Simulation summary

Li₃PmHo₂Te₆ (C2/m); r2SCAN+rVV10 shifted to the HSE06 gap; long-wavelength index of refraction: 2.78; electronic dielectric constant: 7.73; n(589 nm): 3.19; birefringence Δn at long wavelengths: 0.134; refractive-index anisotropy at 589 nm: 0.267; optical absorption edge at 1 μm⁻¹ (direct transitions only): 2.74 eV
TlSnBr₂F (P2₁/m); r2SCAN+rVV10 shifted to the HSE06 gap; long-wavelength index of refraction: 2.25; electronic dielectric constant: 5.08; n(589 nm): 2.38; birefringence Δn at long wavelengths: 0.306; refractive-index anisotropy at 589 nm: 0.387; Abbe value: 13
Pb₂YTaO₆ (C2/m); r2SCAN shifted to the HSE06 gap; long-wavelength index of refraction: 2.34; electronic dielectric constant: 5.48; n(589 nm): 2.43; birefringence Δn at long wavelengths: 0.040; refractive-index anisotropy at 589 nm: 0.054; Abbe value: 19
LiCa₂ReN₄ (P2₁/m); r2SCAN shifted to the HSE06 gap; long-wavelength index of refraction: 2.40; electronic dielectric constant: 5.78; n(589 nm): 2.53; birefringence Δn at long wavelengths: 0.090; refractive-index anisotropy at 589 nm: 0.103; Abbe value: 14
C₁₀H₉Cl₂NO₃ (P1̄); r2SCAN+rVV10 shifted to the HSE06 gap; long-wavelength index of refraction: 1.75; electronic dielectric constant: 3.07; n(589 nm): 1.79; birefringence Δn at long wavelengths: 0.257; refractive-index anisotropy at 589 nm: 0.293; Abbe value: 26
K₂Pd(CO₃)₂ (C2/m); r2SCAN shifted to the HSE06 gap; long-wavelength index of refraction: 1.70; electronic dielectric constant: 2.88; n(589 nm): 1.73; birefringence Δn at long wavelengths: 0.210; refractive-index anisotropy at 589 nm: 0.237; Abbe value: 27
AgCl₃ (R3̄m); r2SCAN+rVV10 shifted to the HSE06 gap; long-wavelength index of refraction: 2.35; electronic dielectric constant: 5.51; n(589 nm): 2.73; birefringence Δn at long wavelengths: 1.345; refractive-index anisotropy at 589 nm: 1.955; optical absorption edge at 1 μm⁻¹ (direct transitions only): 2.16 eV
CuSnSbO₆ (P4₂nm); r2SCAN shifted to the HSE06 gap; long-wavelength index of refraction: 2.38; electronic dielectric constant: 5.65; n(589 nm): 2.73; birefringence Δn at long wavelengths: 0.020; refractive-index anisotropy at 589 nm: 0.119; optical absorption edge at 1 μm⁻¹ (direct transitions only): 2.50 eV
Zn₄(P₂S₆)₃ (C2/m); r2SCAN+rVV10 shifted to the HSE06 gap; long-wavelength index of refraction: 2.29; electronic dielectric constant: 5.24; n(589 nm): 2.39; birefringence Δn at long wavelengths: 0.163; refractive-index anisotropy at 589 nm: 0.199; Abbe value: 17
CsTl2HCl4 (Fmm2); r2SCAN+rVV10 shifted to the HSE06 gap; long-wavelength index of refraction: 1.93; electronic dielectric constant: 3.74; n(589 nm): 2.01; birefringence Δn at long wavelengths: 0.217; refractive-index anisotropy at 589 nm: 0.252; Abbe value: 17
CaCdUF₈ (I4̄m2); r2SCAN+U shifted to the HSE06 gap; long-wavelength index of refraction: 1.53; electronic dielectric constant: 2.35; n(589 nm): 1.54; birefringence Δn at long wavelengths: 0.020; refractive-index anisotropy at 589 nm: 0.022; Abbe value: 69
WMo₂Te₂Se₄ (P3m1); r2SCAN+rVV10 shifted to the HSE06 gap; long-wavelength index of refraction: 3.66; electronic dielectric constant: 13.4; n(589 nm): 4.29; birefringence Δn at long wavelengths: 0.807; refractive-index anisotropy at 589 nm: 1.076; optical absorption edge at 1 μm⁻¹ (direct transitions only): 1.55 eV
KMnGa₂(PO₄)₃·2H₂O (C2/c); r2SCAN+U shifted to the HSE06 gap; long-wavelength index of refraction: 1.59; electronic dielectric constant: 2.52; n(589 nm): 1.60; birefringence Δn at long wavelengths: 0.028; refractive-index anisotropy at 589 nm: 0.028; Abbe value: 72
Ca2TiO4 (P21/c); r2SCAN shifted to the HSE06 gap; long-wavelength index of refraction: 1.88; electronic dielectric constant: 3.55; n(589 nm): 1.92; birefringence Δn at long wavelengths: 0.055; refractive-index anisotropy at 589 nm: 0.059; Abbe value: 39
BeHBr (Cmc2₁); r2SCAN+rVV10 shifted to the HSE06 gap; long-wavelength index of refraction: 1.81; electronic dielectric constant: 3.27; n(589 nm): 1.84; birefringence Δn at long wavelengths: 0.142; refractive-index anisotropy at 589 nm: 0.151; Abbe value: 40
CdSbO₂I (P2₁/m); r2SCAN shifted to the HSE06 gap; long-wavelength index of refraction: 2.30; electronic dielectric constant: 5.30; n(589 nm): 2.44; birefringence Δn at long wavelengths: 0.082; refractive-index anisotropy at 589 nm: 0.131; optical absorption edge at 1 μm⁻¹ (direct transitions only): 2.77 eV
RbAgHfTe₃ (P2₁/m); r2SCAN+rVV10 shifted to the HSE06 gap; long-wavelength index of refraction: 2.96; electronic dielectric constant: 8.75; n(589 nm): 3.21; birefringence Δn at long wavelengths: 0.491; refractive-index anisotropy at 589 nm: 0.620; optical absorption edge at 1 μm⁻¹ (direct transitions only): 1.05 eV
ZrSnF₆ (Fm3̄m); r2SCAN shifted to the HSE06 gap; long-wavelength index of refraction: 1.51; electronic dielectric constant: 2.29; n(589 nm): 1.53; Abbe value: 34; optical absorption edge at 1 μm⁻¹ (direct transitions only): 5.59 eV; computed E_onset − Eg: 0.02 eV
RbCe₂Cl₆ (C2/c); r2SCAN+U shifted to the HSE06 gap; long-wavelength index of refraction: 1.96; electronic dielectric constant: 3.82; n(589 nm): 1.67; birefringence Δn at long wavelengths: 0.698; refractive-index anisotropy at 589 nm: 0.032; optical absorption edge at 1 μm⁻¹ (direct transitions only): 1.14 eV
SrB2Se4 (Cc); r2SCAN shifted to the HSE06 gap; long-wavelength index of refraction: 2.34; electronic dielectric constant: 5.47; n(589 nm): 2.46; birefringence Δn at long wavelengths: 0.122; refractive-index anisotropy at 589 nm: 0.139; Abbe value: 14
KLaCr₂O₈ (P2₁/c); r2SCAN shifted to the HSE06 gap; long-wavelength index of refraction: 2.02; electronic dielectric constant: 4.10; n(589 nm): 2.10; birefringence Δn at long wavelengths: 0.097; refractive-index anisotropy at 589 nm: 0.109; Abbe value: 19
AgBiCoF6 (P-31c); r2SCAN+U shifted to the HSE06 gap; long-wavelength index of refraction: 1.67; electronic dielectric constant: 2.79; n(589 nm): 1.70; birefringence Δn at long wavelengths: 0.063; refractive-index anisotropy at 589 nm: 0.065; Abbe value: 36
YAtBr2 (C2/m); r2SCAN shifted to the HSE06 gap+SOC; long-wavelength index of refraction: 2.01; electronic dielectric constant: 4.04; n(589 nm): 2.10; birefringence Δn at long wavelengths: 0.123; refractive-index anisotropy at 589 nm: 0.163; Abbe value: 14
Cs2KAlBi2 (Ibam); r2SCAN+rVV10 shifted to the HSE06 gap; long-wavelength index of refraction: 2.85; electronic dielectric constant: 8.13; n(589 nm): 3.42; birefringence Δn at long wavelengths: 0.196; refractive-index anisotropy at 589 nm: 0.493; optical absorption edge at 1 μm⁻¹ (direct transitions only): 1.30 eV